Calculated properties

hybrid DFT (HSE06) run on alpha-NaFeO2-type SrHfN2 (R-3m), N-site S finished: (+/0) charge transition level above the VBM = 1.19 eV, (+/0) charge transition level below the CBM = 0.00 eV
rev-vdW-DF2 run on SbGaCl6 (C2) (remark: without LO-TO splitting) finished: highest phonon wavenumber at q = 0 (without LO–TO splitting) = 270 cm-1
PBEsol+DMFT run on RhCu3Ag2 (Amm2) finished: maximum long-time d-shell magnetic moment in the paramagnetic phase = 0.095 μB, largest instantaneous d-shell magnetic moment = 1.114 μB, QP mass enhancement = 1.119
DFT (r2SCAN) run on Hf2ZrIr2In3 (Amm2) finished: mean Hf Bader volume = 14.1 Å³, mean Zr Bader volume = 14.1 Å³, mean Ir Bader volume = 24.1 Å³, mean In Bader volume = 22.8 Å³
DFT (r2SCAN) run on NdScSi (I4/mmm) finished: reflectance (λ = 450 nm) = 47 %, reflectance (λ = 550 nm) = 47 %, reflectance (λ = 633 nm) = 51 %, reflectance (λ = 650 nm) = 51 %
hybrid DFT (HSE06) run on monoclinic gallium sesquioxide, O-site C next to Ga-site Mg (remark: the host may rearrange around C_O–Mg_Ga(+1)) finished: (2+/+) charge transition level above the VBM = 2.45 eV, (2+/+) charge transition level below the CBM = 1.73 eV, (+/0) charge transition level above the VBM = 3.11 eV, (+/0) charge transition level below the CBM = 1.07 eV
r²SCAN + spin-orbit coupling run on Ba2CuScO4 (P4/mmm), holes finished: thermopower S with 1e+18 carriers/cm³ at 600 K = 842 μV K⁻¹, thermopower S with 1e+19 carriers/cm³ at 600 K = 644 μV K⁻¹, thermopower S with 1e+20 carriers/cm³ at 600 K = 446 μV K⁻¹, thermopower S with 1e+21 carriers/cm³ at 600 K = 252 μV K⁻¹
DFT (r2SCAN) run on W2PdPt8 (C2/m) finished: W-5d N(E_F) per eV per W atom = 1.04, Pd-4d N(E_F) per eV per Pd atom = 0.68, Pt-5d N(E_F) per eV per Pt atom = 0.66